Calculated properties

When LiBiSCl2 (Cmcm) is calculated with PBE+D3(BJ), the cell volume is 426.8 Å³ and the number of atoms in the cell is 20. When MnNi6Ge (P4/mmm) is calculated with DFT (r2SCAN), the cell volume (8 atoms) is 88.96 Å³. When Cl$_2$SeSr$_2$ (R-3m) is calculated with r2SCAN+rVV10, the cell volume (hexagonal axes, Z = 3) is 463.9 Å³. When BeFe$_2$Si (I4/mmm) is calculated with DFT (r2SCAN), the cell volume (8 atoms) is 79.12 Å³ and the volume per atom is 9.890 Å³. When GaPtTi (P6$_3$/mmc) is calculated with DFT (r2SCAN), the cell volume (Z = 2) is 91.25 Å³. We ran r2SCAN+rVV10 on ClF$_3$Te (P4$_1$) and found that its cell volume is 436.2 Å³, its number of atoms in the cell is 20 and its volume per atom is 21.81 Å³. When L12 Co$_3$Ta is calculated with DFT (r2SCAN), the cell volume is 47.40 Å³, the number of atoms in the cell is 4 and the volume per atom is 11.85 Å³. When Hf$_2$NbZn$_6$ (P6/mmm) is calculated with DFT (r2SCAN), the cell volume (Z = 1) is 144.5 Å³. When CrAuS₂ (P6₃/mmc) is calculated with DFT (r2SCAN), the cell volume is 154.2 Å³, the number of formula units Z is 2 and the volume per atom is 19.28 Å³. When Al$_2$B$_6$Ni (R-3m) is calculated with MACE-MPA-0 (machine-learned potential), the cell volume (hexagonal axes) is 222.1 Å³, the number of atoms in the cell is 27 and the volume per atom is 8.226 Å³. We ran DFT (r2SCAN) on Heusler ScCu2Ga (Fm-3m) and found that its cell volume is 232.1 Å³, its number of formula units Z is 4 and its volume per atom is 14.50 Å³. When MoN$_6$W$_2$ (C222) is calculated with r2SCAN+D3(BJ), the cell volume is 369.3 Å³ and the number of formula units Z is 2. When La$_2$O$_6$ScY (R3) is calculated with r2SCANh, the cell volume (hexagonal axes, Z = 3) is 453.3 Å³. When BrFN$_2$Ti$_2$ (P2$_1$/m) is calculated with r2SCAN+rVV10, the cell volume (12 atoms) is 187.4 Å³. When CuO$_2$Sn (P4mm) is calculated with r2SCAN+D3(BJ) (remark: doubtful: it relaxed to a cell whose proportions differ from the given one's by over 8%), the cell volume (Z = 1) is 63.70 Å³ and the volume per atom is 15.93 Å³. When Ag$_3$In$_2$Sn$_2$ (C2/m) is calculated with PBE+SOC, the cell volume (14 atoms) is 321.7 Å³. We ran DFT (r2SCAN) on Ag$_8$Pd (I4/mmm) and found that its cell volume is 305.3 Å³ and its number of formula units Z is 2. We ran hybrid DFT (HSE06) on GeMgO$_6$SiZn (Cm) and found that its cell volume is 174.1 Å³ and its number of atoms in the cell is 20. When BiFe$_2$O$_5$ (Pbam) is calculated with r2SCAN+U, the cell volume (Z = 4) is 384.0 Å³. We ran DFT (LDA) on GeTe (F-43m) and found that its cell volume is 285.5 Å³ and its number of atoms in the cell is 8. We ran rMS-RPBEl on CdSe (P3$_1$21) and found that its cell volume is 157.6 Å³, its number of atoms in the cell is 6 and its volume per atom is 26.26 Å³. When AlBGaInP$_4$ (Pm) is calculated with hybrid DFT (HSE06), the cell volume is 154.2 Å³ and the number of atoms in the cell is 8. We ran DFT (LDA) on NaRuS$_2$ (P-3m1) and found that its cell volume is 68.44 Å³ and its number of formula units Z is 1. When Y2Ag2Te (P-6m2) is calculated with DFT (r2SCAN), the cell volume is 132.8 Å³ and the number of atoms in the cell is 5.